DFT results

[PET-MAD-S 1.6 (machine-learned potential)] cesium silver gold telluride Cs2AgAuTe2 [P-6m2]: second-order elastic constant C44 = 12.45 GPa, ν (Hill average) = 0.268, polycrystalline longitudinal sound velocity = 2.678 km s⁻¹, transverse acoustic velocity vT in polycrystalline form = 1.507 km s⁻¹, Debye temperature from elastic wave velocities = 149.6 K